Calculated properties

In2 S3 Sb2 Te3 (space group Cm); PBE+D3(BJ); cell volume: 541.0 Å³; number of formula units Z: 2
S1 Sc2 (space group P4/nmm); hybrid DFT (HSE06); volume of the unit cell: 122.0 Å³; number of atoms in the cell: 6
ordered Ta0.5Nb0.5Ru3 (space group Fm-3m); revTPSS; unit-cell volume (32 atoms): 459.2 Å³; volume per atom: 14.35 Å³
L21 Co2MnSn; OFR2; unit cell volume: 206.6 Å³; number of formula units Z: 4; volume per atom: 12.91 Å³
Co (space group Fm-3m); DFT (PBEsol); volume of the conventional unit cell: 41.50 Å³; number of atoms in the cell: 4
Fe10OF19 (space group Amm2); r²SCAN+U+rVV10; cell volume (60 atoms): 717.0 Å³; volume per atom: 11.95 Å³
Ge2 Ru3 (space group P-6m2); PET-OMat-S (machine-learned potential); cell volume V: 78.97 Å³; number of atoms in the cell: 5
La2 Li1 O6 Sb1 (space group P21/c); r²SCANh; cell volume (20 atoms): 255.6 Å³
Al1 Ga1 S2 (space group Cm); r²SCAN+D3(BJ); conventional cell volume: 520.2 Å³; number of formula units Z: 6
Au3 Li2 Mn4 (space group Amm2); DFT (r2SCAN); unit cell volume (36 atoms): 561.2 Å³; volume per atom: 15.59 Å³
MgCd3SeTe3 (space group Pmm2); PET-MAD-S 1.6 (machine-learned potential); volume of the conventional unit cell (8 atoms): 263.8 Å³
As1 Ca4 Cl1 Se2 (space group I4/mmm); PET-MAD-S 1.6 (machine-learned potential); unit cell volume: 418.9 Å³; number of atoms in the cell: 16
Li2PrGe2 (space group I4/mmm); DFT (r2SCAN); volume of the conventional unit cell: 199.9 Å³; number of atoms in the cell: 10; volume per atom: 19.99 Å³
Pd1 S6 Ta2 (space group C2/m); rVV10; unit cell volume (Z = 2): 360.7 Å³
Br5 Cl1 Rb2 Zr1 (space group I4mm); r²SCAN+rVV10+SOC; cell volume: 581.9 Å³; number of atoms in the cell: 18
Li2BiSbTe4 (space group Pmma); PET-OMAD-S (machine-learned potential); cell volume (Z = 2): 450.3 Å³; volume per atom: 28.14 Å³